First-principles data

According to r2SCAN+U+rVV10 shifted to the HSE06 gap, Ca3MnI8 (R-3m) has a photon energy at which the direct absorption coefficient reaches 1 μm⁻¹ of 4.27 eV, a calculated absorption edge offset above Eg of 0.36 eV, a photon energy at which the direct absorption coefficient reaches 10 μm⁻¹ of 4.98 eV, a direct absorption coefficient at 589 nm of 0.00 per μm and an ideal solar conversion efficiency of a 0.5 micron thick PV cell without phonon-assisted absorption of 0.0 %.
According to r2SCAN shifted to the HSE06 gap, VAlO₄ (C2/m) has a photon energy at which the direct absorption coefficient reaches 1 μm⁻¹ of 3.97 eV, a calculated absorption edge offset above Eg of 0.09 eV, a photon energy at which the direct absorption coefficient reaches 10 μm⁻¹ of 4.08 eV, a direct absorption coefficient at 589 nm of 0.00 per μm and an ideal solar conversion efficiency of a 0.5 micron thick PV cell without phonon-assisted absorption of 0.0 %.